Calculated properties

With r2SCAN, we obtain for LiMg2Zr (P4/mmm) (remark: the magnetic order is undecided) a total spin moment of 0.90 μB per formula unit.